First-principles data

## Cu2MgO4 (space group I41/a)
DFT (r2SCAN) results
total magnetic moment per atom: 0.00 μB per atom

## CaCuO₂ (space group C2/m)
r2SCAN+U results
total magnetic moment per atom: 0.00 μB per atom

## Mn₇In₂O₆ (space group C2/m)
r2SCAN+rVV10 results
total magnetic moment per atom: 2.07 μB per atom

## Pb2FeNbO6 (space group P4/mmm)
DFT-PBEsol results
total magnetic moment per atom: 0.34 μB per atom

## CaCoRu₂B₂ (space group Cmmm)
DFT (r2SCAN) results
remark: the magnetic order is undecided
total magnetic moment per atom: 0.30 μB per atom

## FrRhF₆ (space group R3̄)
DFT-PBEsol results
total magnetic moment per atom: 0.25 μB per atom

## Na₄CeNp₃N₈ (space group R3̄m)
DFT (r2SCAN) results
total magnetic moment per atom: 0.31 μB per atom

## BaCo₃V₂O₈(OH)₂ (space group R3̄m)
r2SCAN+U results
total magnetic moment per atom: 0.00 μB per atom

## Ca2ZrO3 (space group C2/m)
DFT (r2SCAN) results
total magnetic moment per atom: 0.00 μB per atom

## CoCO₃ (space group R3̄c)
revPBE results
remark: in its own antiferromagnetic order
total magnetic moment per atom: 0.00 μB per atom

## C₂₂H₂₈MnN₄O₆ (space group P1̄)
r2SCAN+rVV10 results
total magnetic moment per atom: 0.08 μB per atom

## La₂Rh₃Bi₂ (space group Pmmn)
r2SCAN+rVV10 results
total magnetic moment per atom: 0.00 μB per atom

## Tl₂PbPaCl₈ (space group Pmmm)
r2SCAN+rVV10 results
total magnetic moment per atom: 0.00 μB per atom

## Ti4Ge2N7 (space group R-3m)
DFT (r2SCAN) results
total magnetic moment per atom: 0.00 μB per atom

## Fe2CoPd8 (space group C2/m)
DFT-PBEsol results
total magnetic moment per atom: 0.98 μB per atom

## CsPtNpS₃ (space group Cmcm)
r2SCAN+rVV10 results
total magnetic moment per atom: 0.44 μB per atom

## Li₇O₂ (space group R3̄m)
DFT (r2SCAN) results
total magnetic moment per atom: 0.00 μB per atom

## Ti₃NbP₅ (space group C2/c)
r2SCAN+rVV10 results
total magnetic moment per atom: 0.00 μB per atom

## Bi₂PoTeSe (space group R3̄m)
r2SCAN+rVV10 results
total magnetic moment per atom: 0.00 μB per atom

## AgMnSnSe4 (space group Imma)
WC results
total magnetic moment per atom: 0.36 μB per atom

## Mg₃₂Si₁₅Bi (space group Im3̄m)
r2SCANh results
total magnetic moment per atom: 0.00 μB per atom

## Ti₁₂ZnAl₃ (space group P4/mmm)
DFT (r2SCAN) results
total magnetic moment per atom: 0.00 μB per atom

## InMn4NiSe8 (space group F-43m)
hybrid DFT (HSE06) results
remark: doubtful
total magnetic moment per atom: 1.07 μB per atom

## Sc₆Fe₂Cd (space group Immm)
DFT (r2SCAN) results
total magnetic moment per atom: 0.14 μB per atom